DFT results

With rVV10, we obtain for GeSb2Te4 in #160 a volume of the unit cell (hexagonal axes, Z = 3) of 687.9 Å³.
With r2SCAN+D3(BJ), we obtain for MgGeO3 in #99 a volume of the unit cell of 55.38 Å³ and a number of atoms in the cell of 5.
Calculations on Cd2TaN3 in #36 with B3LYP yield a volume of the unit cell (Z = 4) of 381.4 Å³ and a volume per atom of 15.89 Å³.
Calculations on Cs2BiSbN2 in #8 with HSE06 hybrid DFT (remark: doubtful: it relaxed to a cell whose proportions differ from the given one's by over 8%) yield a volume of the unit cell of 502.6 Å³ and a number of formula units Z of 2.
Calculations on CaPbHf2O6 in #99 with SevenNet-l3i5 (machine-learned potential) yield a volume of the unit cell of 143.0 Å³ and a number of atoms in the cell of 10.
With r2SCAN meta-GGA, we obtain for LaTiClF6 in #129 a volume of the unit cell (Z = 2) of 283.3 Å³.
With r2SCAN+rVV10, we obtain for K4PdP2S8 in #2 a volume of the unit cell (15 atoms) of 379.9 Å³.
Calculations on Li3Cu3Mg15Ni16TaO38 in #146 with r2SCAN+U yield a volume of the unit cell (hexagonal axes) of 2100 Å³ and a number of atoms in the cell of 228.
Calculations on VTiGe2 in Immm with PET-MAD-S 1.6 (machine-learned potential) yield a volume of the unit cell (8 atoms) of 121.2 Å³ and a volume per atom of 15.15 Å³.
With r2SCAN meta-GGA, we obtain for TaV2 Laves phase in #227 a volume of the unit cell (Z = 8) of 359.1 Å³.
With r2SCAN-L, we obtain for MgScZr in #129 a volume of the unit cell (6 atoms) of 138.5 Å³.
Calculations on SnGe3B12 in #46 with r2SCAN meta-GGA yield a volume of the unit cell of 711.0 Å³, a number of formula units Z of 4 and a volume per atom of 11.11 Å³.